1. CrSn2 in Fddd: PET-OMat-S (machine-learned potential) (remark: not the ground state; doubtful: it relaxed to a cell whose proportions differ from the given one's by over 8%) unit cell volume (Z = 8) 504.7 Å³, volume per atom 21.03 Å³
2. IrCoCuAl in F-43m, no. 216: HISS volume of the unit cell 206.0 Å³, number of atoms in the cell 16
3. HfPtS4 in P3m1, no. 156: r²SCAN+rVV10 cell volume (Z = 1) 125.9 Å³, volume per atom 20.98 Å³
4. Rb2CaZnF6 in Fm-3m, no. 225: PBEsol unit cell volume 621.8 Å³, number of formula units Z 4, volume per atom 15.54 Å³
5. Co4Be3B in P4/mmm, no. 123: r2SCAN unit cell volume (Z = 1) 65.68 Å³, volume per atom 8.210 Å³
6. Mg2AuN in R3m: PET-OMAD-S (machine-learned potential) unit-cell volume (hexagonal axes, Z = 3) 170.8 Å³, volume per atom 14.23 Å³
7. GeNb2GaSb2 in P-4m2: PET-OMat-S (machine-learned potential) cell volume V (Z = 1) 116.9 Å³
8. Ta2RuPdSn2 in P-4m2, no. 115: r2SCAN unit cell volume 118.4 Å³, number of atoms in the cell 6
9. rutile CrO2: r²SCAN+rVV10 volume of the conventional unit cell (6 atoms) 56.10 Å³, volume per atom 9.350 Å³
10. Zn3Si2As6H4 in I-42d, no. 122: r²SCANh unit cell volume (60 atoms) 1100 Å³
11. cubic GeSe: SevenNet-0 (machine-learned potential) unit-cell volume (Z = 4) 185.3 Å³
12. Mg5Co in P4/mmm, no. 123: MS-B86bl unit cell volume (Z = 1) 118.6 Å³, volume per atom 19.76 Å³
13. PbHfS3 in Pnma, no. 62: r²SCAN+rVV10 unit cell volume 469.8 Å³, number of formula units Z 4
14. V5Pt in P-1: MACE-MPA-0 (machine-learned potential) unit-cell volume 82.14 Å³, number of atoms in the cell 6
15. K5CuO4 in C2/m: MACE-MPA-0 (machine-learned potential) conventional cell volume (Z = 2) 403.2 Å³
16. Na2SnGeI6 in R3: PET-MAD-S 1.6 (machine-learned potential) cell volume (hexagonal axes) 1200 Å³, number of atoms in the cell 30
17. PbSi3CGe3 in Pmm2: GFN1-xTB (tight binding) cell volume 171.1 Å³, number of formula units Z 1, volume per atom 21.39 Å³
18. SnI2 in C2/m, no. 12: rVV10 cell volume V 707.9 Å³, number of formula units Z 6
19. Nd11Cu4In9 in Cmmm, no. 65: r2SCAN unit cell volume (48 atoms) 1260 Å³
20. Ba2CuTiN3 in P4/nmm, no. 129: r2SCAN cell volume V (Z = 2) 246.3 Å³
21. Cr5B3 in I4/mcm, no. 140: r²SCAN+D4 unit cell volume 286.1 Å³, number of atoms in the cell 32, volume per atom 8.940 Å³
22. LaCoAl2 in Cmcm, no. 63: PBE conventional cell volume 631.7 Å³, number of formula units Z 8
23. Li2RhIn in F-43m, no. 216: vdW-DF-cx unit cell volume (16 atoms) 250.0 Å³
24. In2AsSb in P-4m2, no. 115: LDA volume of the conventional unit cell (4 atoms) 120.8 Å³
25. VMoPt4 in Pmmm, no. 47: MACE-MPA-0 (machine-learned potential) unit cell volume (6 atoms) 90.39 Å³
26. AuInSn in P6_3mc, no. 186: PET-OMat-S (machine-learned potential) unit cell volume (Z = 2) 152.8 Å³
27. CaAgS2 in P4/mmm, no. 123: r2SCAN volume of the conventional unit cell (4 atoms) 83.12 Å³, volume per atom 20.78 Å³
28. SrAu2Zn in R-3m: optPBE-vdW volume of the unit cell (hexagonal axes) 289.3 Å³, number of atoms in the cell 12
29. VRu5 in Cmmm: MACE-MPA-0 (machine-learned potential) cell volume V (12 atoms) 167.2 Å³, volume per atom 13.93 Å³
30. CsNaZnS2 in C2/c, no. 15: MACE-MPA-0+D3(BJ) (machine-learned potential) volume of the conventional unit cell (Z = 4) 517.3 Å³
31. Ni5MnO4(BO3)2 in Pmc21: r²SCAN+U cell volume 333.0 Å³, number of formula units Z 2
32. Ba4SeS2Te in Pmmm, no. 47: rev-vdW-DF2 unit cell volume (8 atoms) 296.2 Å³, volume per atom 37.03 Å³